Computed values

[r²SCAN, from the optical spectrum] Ca2BrF2 (#99): plasma energy of the free electrons = 1.74 eV
[r²SCAN+rVV10, from the optical spectrum] HgCd2 intermetallic (#139): plasma energy of the free electrons = 8.08 eV
[PBEsol, from the optical spectrum] PdAsS (#29), wavelength: 633, thickness: 10: plasma energy of the free electrons = 3.64 eV
[r²SCAN, from the optical spectrum] lithium copper cobalt oxide (Li3Cu4CoO8) (#12): plasma energy of the free electrons = 2.27 eV
[PBEsol, from the optical spectrum] scandium aluminum telluride (ScAlTe) (#129), wavelength: 800, thickness: 10: plasma energy of the free electrons = 4.90 eV
[r²SCAN, from the optical spectrum] Ta3Ga (Pm-3n), wavelength: 633, thickness: 10: plasma energy of the free electrons = 4.86 eV
[r²SCAN, from the optical spectrum] CaMg2Pt2 intermetallic (#139): plasma energy of the free electrons = 5.45 eV
[r²SCAN, from the optical spectrum] Hg2Cd intermetallic (#191), wavelength: 708, thickness: 10: plasma energy of the free electrons = 6.61 eV
[r²SCAN+D4, from the optical spectrum] AcGeTe6 (#8), wavelength: 633, thickness: 10: plasma energy of the free electrons = 5.41 eV
[r²SCAN, from the optical spectrum] Li2Sc3O5 (C2/m): plasma energy of the free electrons = 3.17 eV
[r²SCAN, from the optical spectrum] niobium telluride (NbTe4) (#124), wavelength: 633, thickness: 10: plasma energy of the free electrons = 2.31 eV
[PBEsol, from the optical spectrum] BaPdSb3 (Pm-3m), wavelength: 532, thickness: 10: plasma energy of the free electrons = 5.08 eV
[r²SCAN+rVV10, from the optical spectrum] strontium zinc hydride (SrZnH) (#62): plasma energy of the free electrons = 3.17 eV
[r²SCAN, from the optical spectrum] delta-Al3Pd2: plasma energy of the free electrons = 5.89 eV
[r²SCAN, from the optical spectrum] yttrium platinum arsenide (Y2PtAs2) (#186): plasma energy of the free electrons = 1.87 eV
[r²SCAN, from the optical spectrum] Ti5Tc2Zn intermetallic (#123), wavelength: 633, thickness: 10: plasma energy of the free electrons = 3.79 eV
[r²SCAN+rVV10, from the optical spectrum] tin telluride (SnTe) (#221): plasma energy of the free electrons = 6.77 eV
[r²SCAN+rVV10, from the optical spectrum] lead zirconium bromide (PbZrBr2) (#164): plasma energy of the free electrons = 4.48 eV
[r²SCAN, from the optical spectrum] ThIBr (#194): plasma energy of the free electrons = 2.27 eV
[r²SCAN, from the optical spectrum] hafnium nitride (HfN6) (#176): plasma energy of the free electrons = 2.07 eV
[r²SCAN+rVV10, from the optical spectrum] NaSn2As2 (R-3m): plasma energy of the free electrons = 2.74 eV
[r²SCAN, from the optical spectrum] Nb3S4 (P63/m): plasma energy of the free electrons = 1.72 eV
[r²SCAN+rVV10, from the optical spectrum] lutetium telluride (LuTe3) (#63): plasma energy of the free electrons = 6.09 eV
[r²SCAN, from the optical spectrum] Ti3SiC2 (P63/mmc): plasma energy of the free electrons = 4.29 eV
[r²SCAN, from the optical spectrum] SbI2F6 (#69): plasma energy of the free electrons = 3.64 eV
[r²SCAN, from the optical spectrum] GaSb2O6 (#136): plasma energy of the free electrons = 2.96 eV
[PBEsol, from the optical spectrum] ScNi (Pm-3m), wavelength: 555, thickness: 10: plasma energy of the free electrons = 6.46 eV
[r²SCAN, from the optical spectrum] potassium zirconium oxide (KZrO2) (#166): plasma energy of the free electrons = 4.03 eV
[r²SCAN, from the optical spectrum] Li4H3 (R3m): plasma energy of the free electrons = 3.08 eV
[r²SCAN, from the optical spectrum] HfRe2 intermetallic (#194): plasma energy of the free electrons = 4.23 eV
[PBEsol, from the optical spectrum] MgZn7 (P-6m2), wavelength: 532, thickness: 10: plasma energy of the free electrons = 7.66 eV
[r²SCAN, from the optical spectrum] silver copper gallium oxide (Ag2Cu2Ga6O9) (#11), wavelength: 633, thickness: 10: plasma energy of the free electrons = 3.48 eV